trigonal TlInGeF6 (P3m1) | r2SCAN | formation enthalpy -2.40 eV atom⁻¹
monoclinic GaBi3SeTe5 (Pm) | LDA (remark: doubtful: it includes the strain energy of another functional's geometry) | formation enthalpy -0.20 eV atom⁻¹
La7RhTi7NbSb8O48 (P3) | r2SCAN | formation enthalpy -2.69 eV atom⁻¹
monoclinic Mg5CdS6 (C2/m) | HSE06 | formation enthalpy -1.42 eV atom⁻¹
triclinic C16H14O2S (P-1) | r²SCAN+rVV10 | formation enthalpy -0.12 eV atom⁻¹
CsClF2 (R-3m) | r2SCAN | formation enthalpy -1.84 eV atom⁻¹
tetragonal TiV4Mn5 (P4/mmm) | r2SCAN | formation enthalpy -0.21 eV atom⁻¹
trigonal Tm2O2(CN2) (P-3m1) | r2SCAN | formation enthalpy -2.48 eV atom⁻¹
monoclinic ordered GeTe0.5Se0.5 (Pm) | r2SCAN | formation enthalpy -0.08 eV atom⁻¹
tetragonal Pb4ZnSeTe4 (I4/mmm) | WC | formation enthalpy -0.31 eV atom⁻¹
tetragonal Rb3Cu2F7 (I4/mmm) | r2SCAN | formation enthalpy -2.45 eV atom⁻¹
Pb2ZrTiO6 (P4mm) | r2SCAN | formation enthalpy -2.61 eV atom⁻¹